Calculations on FeGa2N3 in Pmn21 with r2SCAN meta-GGA yield a net moment of 0.00 μB/formula unit.
With GGA-PBE, we obtain for CaMgPb in P4/nmm, tetragonal a magnetic moment per formula unit of 0.00 μB.
With r2SCAN+U, we obtain for NiCoGeO4 in P4122 a M_tot per f.u. of 0.00 μ_B.
Calculations on alpha-aluminum trifluoride with r2SCAN meta-GGA yield a magnetic moment of 0.00 μB/formula unit.
Calculations on Ba2MnTeO6 in Fm-3m with PBE0 (remark: not the ground state) yield a magnetic moment of 5.0 μB per formula unit.
With r2SCAN meta-GGA, we obtain for Hf4ZrAl3C7 in P3m1 a total spin moment per formula unit of 0.00 μB.
Calculations on ScHfOsIr in F-43m, cubic with r2SCAN meta-GGA yield a total spin moment of 0.00 μB per formula unit.
Calculations on V2Cd10Al3 in Pnnm, orthorhombic with GGA-PBE (remark: another spin order may be lower) yield a net magnetic moment of 5.0 μB/formula unit.
With HSE06 hybrid DFT, we obtain for D03 Fe3Ge a total magnetic moment of 8.62 μB/formula unit.
With DFT-LDA, we obtain for MnFeAs in P-62m, hexagonal (remark: other calculations of this phase find no net moment) a M_tot per f.u. of 4.32 μ_B.
Calculations on Na2MnInS4 in P2/m, monoclinic with r2SCAN meta-GGA yield a net magnetic moment of 4.0 μB per formula unit.
With r2SCAN meta-GGA, we obtain for TlLaF6 in C2 a magnetic moment of 0.00 μB per formula unit.
Calculations on CrTiSi2C4 in P3m1, trigonal with HSE06 hybrid DFT (remark: another spin order may be lower) yield a total magnetic moment of 2.0 μB/formula unit.
Calculations on CsFeHfF7 in Cmcm with r2SCAN meta-GGA (remark: another spin order may be lower) yield a total spin moment of 4.0 μB per formula unit.
With r2SCAN meta-GGA, we obtain for Y2AgHg in Fm-3m a magnetic moment of 0.00 μB per formula unit.
With GGA-PBE, we obtain for barium fluoride in I4/mmm, tetragonal a magnetic moment per formula unit of 0.00 μB.